rev-vdW-DF2 predicts that a nanosheet of MoTe2 (two layers, parallel, Te over a hollow) (remark: doubtful) has a binding energy per unit area between the two layers of 0.357 J m⁻².
r2SCAN+D3(BJ) gives a nanosheet of SnSSe (two layers, parallel, Se over Sn) a binding energy per unit area between the two layers of 0.259 J m⁻².
LDA gives a nanosheet of MoSe2 (two layers, parallel, Se over Se) a binding energy per unit area between the two layers of 0.085 J m⁻².
PBE+D3(BJ) predicts that a nanosheet of InSe (two layers, turned 180°, Se over Se) has a binding energy per unit area between the two layers of 0.189 J m⁻².
LDA gives a nanosheet of ordered In0.5Ga0.5Te (two layers, parallel, Te over a hollow) a binding energy per unit area between the two layers of 0.163 J m⁻².
LDA gives a nanosheet of ordered GaTe0.5Se0.5 (two layers, parallel, Te over Ga) a binding energy per unit area between the two layers of 0.183 J m⁻².
rev-vdW-DF2 gives a nanosheet of WTe2 (two layers, turned 180°, Te over W) (remark: doubtful) a binding energy per unit area between the two layers of 0.378 J m⁻².
PBE+D3(BJ) gives a nanosheet of InS (two layers, turned 180°, S over a hollow) a binding energy per unit area between the two layers of 0.289 J m⁻².
MACE-MPA-0+D3(BJ) (machine-learned potential) gives a nanosheet of BiSbTe3 (two layers, turned 180°, Te over Te) a binding energy per unit area between the two layers of 0.268 J m⁻².
PET-MAD-S 1.6+D3(BJ) (machine-learned potential) predicts that a nanosheet of ordered InSe0.5S0.5 (two layers, turned 180°, Se over S) has a binding energy per unit area between the two layers of 0.150 J m⁻².
vdW-DF-cx gives a nanosheet of Bi2Se2Te (two layers, turned 180°, Se over Se) a binding energy per unit area between the two layers of 0.204 J m⁻².
PET-OMAD-S+D3(BJ) (machine-learned potential) gives a nanosheet of Y2Te2Se (two layers, turned 180°, Te over Te) a binding energy per unit area between the two layers of 0.436 J m⁻².
PET-OMAD-S+D3(BJ) (machine-learned potential) gives a nanosheet of ordered In0.5Ga0.5Se (two layers, turned 180°, Se over Ga) a binding energy per unit area between the two layers of 0.478 J m⁻².
MACE-MPA-0+D3(BJ) (machine-learned potential) gives a nanosheet of BiSbSeTe2 (two layers, parallel, Te over Se) a binding energy per unit area between the two layers of 0.450 J m⁻².